Calculations on NaO2F2 (C2/m) with WC yield a volume of the conventional unit cell of 128.3 Å³ and a number of atoms in the cell of 10. Calculations on AlB2-type vanadium diboride (P6/mmm) with r2SCAN+rVV10 yield a volume of the conventional unit cell (3 atoms) of 23.19 Å³. Calculations on Zn2HfSnO6 (R3) with PBEsol yield a volume of the conventional unit cell (hexagonal axes) of 341.4 Å³ and a number of atoms in the cell of 30. With r2SCAN+D4, we obtain for RbCaBr2I (Pmma) a volume of the conventional unit cell of 393.6 Å³ and a number of atoms in the cell of 10. With r2SCAN, we obtain for GdTbAg2S4 (Cmm2) a volume of the conventional unit cell (Z = 2) of 356.2 Å³. With r2SCAN, we obtain for LaZr3F15 (R3m) a volume of the conventional unit cell (hexagonal axes, 57 atoms) of 828.2 Å³ and a volume per atom of 14.53 Å³. With r2SCAN+U, we obtain for Sr2Ca3V3O13 (P-1) a volume of the conventional unit cell (42 atoms) of 592.6 Å³. Calculations on W3Ru (Pm-3m) with AM05 yield a volume of the conventional unit cell of 60.07 Å³ and a number of formula units Z of 1. Calculations on Sr2MgCd3Sb2Bi2 (Cm) with r2SCAN yield a volume of the conventional unit cell of 630.7 Å³, a number of atoms in the cell of 20 and a volume per atom of 31.54 Å³. Calculations on BaCu2O4 (Cmmm) with r2SCAN yield a volume of the conventional unit cell of 219.1 Å³ and a number of atoms in the cell of 14. With HSE06, we obtain for Cs2NaAlBr6 (Fm-3m) a volume of the conventional unit cell (Z = 4) of 1330 Å³. With MACE-MPA-0 (machine-learned potential), we obtain for Sc5BiSb3Te (Cm) a volume of the conventional unit cell (Z = 2) of 519.4 Å³. With HSE06, we obtain for caesium chromate (Pnma) a volume of the conventional unit cell (Z = 4) of 614.3 Å³. Calculations on B-tantala with BEEF-vdW yield a volume of the conventional unit cell (28 atoms) of 348.4 Å³. With r2SCAN, we obtain for Ni2GaAl (P4/mmm) a volume of the conventional unit cell of 47.28 Å³ and a number of formula units Z of 1. Calculations on Cs2SrCdCl6 (Fm-3m) with HSE06 yield a volume of the conventional unit cell (Z = 4) of 1319 Å³. With HSE06, we obtain for CaFe2O4-type strontium yttrium oxide a volume of the conventional unit cell (28 atoms) of 408.0 Å³. Calculations on W6IrAl (Pm-3) with r2SCAN yield a volume of the conventional unit cell of 123.7 Å³, a number of formula units Z of 1 and a volume per atom of 15.46 Å³. Calculations on Sn4SeTe3 (R-3m) with PBE yield a volume of the conventional unit cell (hexagonal axes) of 757.2 Å³ and a number of formula units Z of 3. With PW91, we obtain for D022 tantalum trialuminide (I4/mmm) a volume of the conventional unit cell (8 atoms) of 127.8 Å³ and a volume per atom of 15.98 Å³. Calculations on Pt5Zn (Cmmm) with r2SCAN yield a volume of the conventional unit cell of 179.3 Å³ and a number of formula units Z of 2. With r2SCAN+rVV10, we obtain for Cs3Na(O2)4 (I-42m) a volume of the conventional unit cell of 491.5 Å³ and a number of atoms in the cell of 24. With PBEsol, we obtain for La4AlS3 (Pm-3m) a volume of the conventional unit cell of 207.9 Å³, a number of atoms in the cell of 8 and a volume per atom of 25.99 Å³. With HSE06, we obtain for SrGeOSe2 (P212121) a volume of the conventional unit cell of 508.8 Å³, a number of atoms in the cell of 20 and a volume per atom of 25.44 Å³.